{"formula": "HfN on top of diamond(111)", "xc": "r2SCAN with HSE06 band edges", "remark": "this method failed its lab check", "E_c − E_F at the interface [eV]": 4.19, "E_F − E_v at the interface [eV]": 1.10}
{"formula": "GdSi on InGaP2(001)", "xc": "r2SCAN with HSE06 band edges", "remark": "this method failed a lab check: a barrier's change between two contacts on one III–V crystal; this method failed a lab check: a barrier's change between two nitrides or other such compounds on Si or Ge; 4f levels left out", "E_c − E_F at the interface [eV]": 0.68, "E_F − E_v at the interface [eV]": 1.05}
{"formula": "cubic HfO2(111) contacted by orthorhombic ZrSi2(010)", "xc": "r2SCAN+rVV10 with HSE06 band edges", "remark": "this method failed a lab check: a barrier's change between two metals on one substrate", "E_c − E_F at the interface [eV]": 1.54, "E_F − E_v at the interface [eV]": 3.89}
{"formula": "P63/mmc Dy(10-10) on Cmcm InVO4(011)", "xc": "r2SCAN+rVV10 with HSE06 band edges", "remark": "this method failed a lab check: a barrier's change between two metals on one substrate; 4f levels left out", "E_c − E_F at the interface [eV]": 0.391, "E_F − E_v at the interface [eV]": 4.26}
{"formula": "Au(111) on BaO(110) (rock salt structure)", "xc": "r2SCAN+rVV10 with HSE06 band edges", "E_c − E_F at the interface [eV]": 1.72}
{"formula": "Ta5Si3 on top of Si(111), with segregated La", "xc": "r2SCAN with HSE06 band edges", "remark": "this method failed its lab check", "E_c − E_F at the interface [eV]": 0.20, "E_F − E_v at the interface [eV]": 0.92}
{"formula": "orthorhombic AgCuS(010) contacted by cubic CuS2(100)", "xc": "r2SCAN+rVV10 with HSE06 band edges", "remark": "this method failed a lab check: a barrier's change between two metals on one substrate", "E_c − E_F at the interface [eV]": 0.67, "E_F − E_v at the interface [eV]": 0.45}
{"formula": "tetragonal AlGaAs2(100) [zincblende (110)] contacted by cubic Co2MnGe(110)", "xc": "r2SCAN+rVV10 with HSE06 band edges", "remark": "this method failed a lab check: a barrier's change between two metals on one substrate", "E_c − E_F at the interface [eV]": 0.475, "E_F − E_v at the interface [eV]": 1.28}